Task: estimate the PET-MAD-S 1.6 (machine-learned potential) result for barium tantalum oxide (BaTaO<sub>3</sub>) [Pm-3m, #221].
Answer: unit cell volume (Z = 1) 68.23 Å³

Task: estimate the r²SCAN+U result for BaMn<sub>2</sub>(AsO<sub>4</sub>)<sub>2</sub> [R-3, #148].
Answer: unit cell volume (hexagonal axes) 529.6 Å³, number of atoms in the cell 39 and volume per atom 13.58 Å³

Q: What does r²SCAN+rVV10 give for Sc3Pt4Zn2 [C2/m]?
A: The unit cell volume (18 atoms) is 300.5 Å³.

Q: What does r²SCAN+U give for magnesium manganese oxide (MgMnO<sub>3</sub>) [R3c, #161]?
A: The unit cell volume (hexagonal axes) is 283.8 Å³ and the number of formula units Z is 6.

Task: estimate the CHGNet 0.3.0+D3(BJ) (machine-learned potential) result for zinc-blende HgTe.
Answer: unit cell volume 280.7 Å³ and number of atoms in the cell 8

Q: What does OFR2 give for the Hf-Ti-Ru-Al compound Hf<sub>2</sub>TiRu<sub>4</sub>Al [Pmmm, #47]?
A: The unit cell volume (8 atoms) is 121.3 Å³.

Q: What does PET-OMAD-S (machine-learned potential) give for scandium oxide (Sc<sub>2</sub>O<sub>3</sub>) [C2/m, #12]?
A: The unit cell volume is 237.2 Å³ and the number of formula units Z is 4.

Q: What does r²SCAN give for calcium boride (CaB<sub>4</sub>) [P4/mbm, #127]?
A: The unit cell volume is 208.8 Å³ and the number of atoms in the cell is 20.

Task: estimate the r²SCAN+D3(BJ) result for aluminum antimonide (AlSb) [Pa-3, #205].
Answer: unit cell volume (Z = 8) 425.5 Å³

Task: estimate the PBEsol+D3 result for MgCd<sub>3</sub>HgSeTe<sub>4</sub> [P1, #1].
Answer: unit cell volume 320.3 Å³, number of formula units Z 1 and volume per atom 32.03 Å³

Q: What does PET-OMat-S (machine-learned potential) give for strontium bismuth oxide (SrBi<sub>2</sub>O<sub>6</sub>) [P-31m, #162]?
A: The unit cell volume (9 atoms) is 151.0 Å³.

Task: estimate the GGA-PBE result for beta-quartz GeO<sub>2</sub>.
Answer: unit cell volume (9 atoms) 152.4 Å³

Q: What does r²SCAN give for Mg5Cu3Sb5 [Imm2]?
A: The unit cell volume (26 atoms) is 565.2 Å³ and the volume per atom is 21.74 Å³.

Q: What does HSE give for the Mn-Fe compound MnFe<sub>6</sub> [C2/m, #12] (remark: not the ground state; doubtful: it relaxed to a cell whose proportions differ from the given one's by over 8%)?
A: The unit cell volume (Z = 2) is 186.3 Å³.

Task: estimate the PBE+U result for rubidium iron oxide (Rb<sub>2</sub>Fe<sub>2</sub>O<sub>3</sub>) [Pnma, #62].
Answer: unit cell volume (28 atoms) 619.4 Å³

Task: estimate the r²SCAN result for gold tantalum fluoride (AuTaF<sub>6</sub>) [P4<sub>2</sub>/mcm, #132].
Answer: unit cell volume (Z = 2) 241.5 Å³ and volume per atom 15.09 Å³

Q: What does HSE give for ZrNbFe2P2 [Pmn21]?
A: The unit cell volume (12 atoms) is 155.2 Å³ and the volume per atom is 12.93 Å³.

Q: What does PET-MAD-S 1.6 (machine-learned potential) give for TiNb<sub>2</sub>CN<sub>2</sub> [I4/mmm, #139]?
A: The unit cell volume (12 atoms) is 128.2 Å³.

Task: estimate the HSE06+D3 result for zirconium molybdenum tungsten oxide (ZrMoWO<sub>8</sub>) [P3m1, #156].
Answer: unit cell volume 183.2 Å³ and number of formula units Z 1

Q: What does r²SCAN give for KOsBeH7 [P63mc]?
A: The unit cell volume is 223.0 Å³, the number of atoms in the cell is 20 and the volume per atom is 11.15 Å³.

Q: What does GGA-PBEsol give for UPS [P4/nmm]?
A: The unit cell volume (Z = 2) is 107.1 Å³ and the volume per atom is 17.85 Å³.

Task: estimate the HSE result for cobalt aluminum silicide (Co<sub>6</sub>Al<sub>5</sub>Si) [Cmmm, #65] (remark: doubtful).
Answer: unit cell volume (24 atoms) 269.1 Å³

Q: What does r²SCAN give for strontium ytterbium oxide (Sr<sub>3</sub>YbO<sub>4</sub>) [Pm-3m, #221]?
A: The unit cell volume (Z = 1) is 130.8 Å³.

Q: What does r²SCAN+rVV10 give for C<sub>18</sub>H<sub>14</sub>ClN<sub>3</sub>O<sub>3</sub> [P-1, #2]?
A: The unit cell volume is 762.1 Å³ and the number of atoms in the cell is 78.